DFT (PBEsol) gives a neutral copper-on-gold antisite in AuCu4Si (C2/m) (24-atom host supercell) (remark: doubtful) a density of states within about 0.4 eV of the Fermi energy of 0.350 states/eV per atom.
MS-PBEl gives β-BiFeO3 (Pnma) (remark: not the ground state) a density of states within about 0.4 eV of the Fermi energy of 0.180 states/eV per atom, a spin polarization near the Fermi level of -32.99 % and a maximum atom-resolved spin moment of 4.129 Bohr magnetons. Measurements on BiFeO3 (R3c) find an ordered moment of 3.8 μB (for Fe, approximate).
rev-vdW-DF2 predicts that Ti3ReSe8 (P-3m1) has a density of states within about 0.4 eV of the Fermi energy of 0.579 states/eV per atom, a spin polarization near the Fermi level of 14.26 % and a maximum atom-resolved spin moment of 0.655 Bohr magnetons.
DFT (PBEsol) predicts that Ba3Sr5Pb16 (Pm) (on the lattice of Ba3Sr5Sn16) has a density of states within about 0.4 eV of the Fermi energy of 0.485 states/eV per atom.
BEEF-vdW predicts that Co6VSi4 (P-6m2) has a density of states within about 0.4 eV of the Fermi energy of 0.947 states/eV per atom, a spin polarization near the Fermi level of 24.79 % and a maximum atom-resolved spin moment of 1.043 Bohr magnetons.
r2SCAN meta-GGA gives a strontium-on-lanthanum substitution (16-fold site) in La2Pd5Zn2 (P4/mmm) (1 out of 8) a density of states within about 0.4 eV of the Fermi energy of 0.393 states/eV per atom.
DFT (PBEsol) predicts that Mg2CdPd3Zn2 (Immm) has a density of states within about 0.4 eV of the Fermi energy of 0.254 states/eV per atom, a Voigt–Reuss–Hill shear modulus of 46.72 GPa, a polycrystalline Young's modulus (Hill) of 123.2 GPa, a highest Gamma-point phonon wavenumber of the calculated cell of 272.4 1/cm, an enthalpy of mixing ΔH_mix from the Immm end members Mg3Pd3Zn2 and Cd3Pd3Zn2 of -22.75 meV per atom and a Poisson's ratio (Voigt–Reuss–Hill average) of 0.319.
DFT-LDA predicts that ordered SrNiGe0.5Si0.5 (P4mm) has a density of states within about 0.4 eV of the Fermi energy of 0.721 states/eV per atom.